DFT results

Task: estimate the r²SCAN shifted to the HSE06 gap + spin-orbit coupling result for K2BaPa2O7 (I4/mmm).
Answer: onset of direct absorption at 1 per μm 5.06 eV, calculated onset above band gap 0.51 eV, onset of direct absorption at 10 per μm 5.90 eV, direct absorption at 589 nm 0.00 per μm and efficiency of an ideal solar cell 0.5 μm thick by direct absorption 0.0 %